Simulation summary

1. lithium tantalate (space group Cmcm, orthorhombic): r2SCAN meta-GGA cohesive energy including spin-orbit coupling 6.41 eV atom⁻¹